Simulation summary

Ga2Fe3Mn4 (space group P-1)
functional: DFT-r2SCAN
unit cell volume (Z = 2): 240.5 Å³
volume per atom: 13.36 Å³

Zn6Sb3AsO12 (space group Pc)
functional: DFT-PBEsol
unit cell volume (44 atoms): 696.0 Å³